Calculated properties

## Sr6PbO8 [Fm-3m]
harmonic phonons in HSE06 (as a correction to r²SCAN's) results
vibrational entropy at 298 K by HSE06: 398 J/(mol K)
harmonic heat capacity at 298 K by HSE06: 328 J/(mol K)
ratio of the lowest phonon gap's upper edge to its lower (1 if there is no gap) by HSE06: 1
highest phonon at Γ without the LO shift by HSE06: 477 cm⁻¹
most imaginary phonon (negative, or 0 if there is none) by HSE06: 0 cm⁻¹
lowest optical phonon at Γ (negative if imaginary) by HSE06: 72 cm⁻¹

## AcTl2O [P4/nmm]
r²SCAN+rVV10 results
energy above hull: 0.0 meV/atom
cohesive energy: 4.55 eV/atom
states at Fermi level: 0.29 per eV per atom
unenhanced Sommerfeld coefficient: 2.76 mJ/(mol K²)
density: 10.46 g/cm³
formation energy with spin-orbit coupling: -1.731 eV/atom

## ordered Hg0.25Zn0.75O [Pmn21]
DFT-r2SCAN results
isochoric heat capacity (50 K): 11.0 J/(mol K)
isochoric heat capacity (100 K): 20.6 J/(mol K)
isochoric heat capacity (200 K): 34.4 J/(mol K)
isochoric heat capacity (298 K): 41.2 J/(mol K)
isochoric heat capacity (600 K): 47.4 J/(mol K)
isochoric heat capacity (1000 K): 49.0 J/(mol K)

## ordered NiGa0.5Al0.5 [P4/mmm]
PBEsol+DMFT results
electronic heat capacity coefficient γ: 2.092 mJ/(mol K²)

## ordered PbNb0.5Ta0.5O3 [P4/mmm], under an applied pressure of 4 GPa
PBEsol+DMFT results
electronic heat capacity coefficient γ: 6.275 mJ/(mol K²)

## MgMnAsO6 [P-31c]
r²SCAN+U results
energy above hull: 100 meV/atom
states at Fermi level: 0.37 per eV per atom
unenhanced Sommerfeld coefficient: 7.74 mJ/(mol K²)
density: 4.66 g/cm³

## Ga3VO7 [R3m], temperature: 300
PET-MAD, anharmonic (SCPH), at 300 K, on a structure that the potential relaxed and DFT didn't results
volume at 300 K by SCPH in a learned potential: 11.94 Å³ per atom
vibrational entropy at 300 K by SCPH in a learned potential: 205 J/(mol K)

## Sr2YBiSe5 [C2/m]
PET-MAD, harmonic, on a structure that the potential relaxed and DFT didn't results
ratio of the lowest phonon gap's upper edge to its lower (1 if there is no gap) by a learned potential: 1
zero-point energy by a learned potential: 21.5 meV per atom
vibrational entropy at 298 K by a learned potential: 378.9 J/(mol K)

## Zr2RuSi2 [P4/mbm]
PBEsol+DMFT results
electronic heat capacity coefficient γ: 3.905 mJ/(mol K²)

## CaNi4Sb2 [R-3m]
PBEsol+DMFT results
electronic heat capacity coefficient γ: 13.048 mJ/(mol K²)

## Sc4C [P-3m1]
DFT-r2SCAN results
energy above hull: 86 meV/atom
cohesive energy: 5.01 eV/atom
states at Fermi level: 0.59 per eV per atom
unenhanced Sommerfeld coefficient: 7.00 mJ/(mol K²)
density: 3.03 g/cm³

## La3Ag5Zn6 [Immm]
DFT-r2SCAN results
energy above hull: 35 meV/atom
cohesive energy: 2.78 eV/atom
states at Fermi level: 0.49 per eV per atom
unenhanced Sommerfeld coefficient: 16.4 mJ/(mol K²)
density: 7.79 g/cm³

## Sc12Ni5Sb [Immm]
DFT-r2SCAN results
energy above hull: 0.0 meV/atom
cohesive energy: 4.55 eV/atom
states at Fermi level: 0.78 per eV per atom
unenhanced Sommerfeld coefficient: 33.1 mJ/(mol K²)
density: 4.47 g/cm³
formation energy with spin-orbit coupling: -0.435 eV/atom

## ordered Hf0.5Ti0.5S0.5SeTe0.5 [Pm]
PBEsol+DMFT results
remark: doubtful: the cell's symmetry or starting geometry may have kept it from a lower structure
electronic heat capacity coefficient γ: 1.290 mJ/(mol K²)

## HfRu2Si2 [I4/mmm]
PBEsol+DMFT results
electronic heat capacity coefficient γ: 3.775 mJ/(mol K²)

## corundum-type V2O3 [R-3c], +1.12% shear strain between [0001] and [11-20]
PBEsol+DMFT results
electronic heat capacity coefficient γ: 78.35 mJ/(mol K²)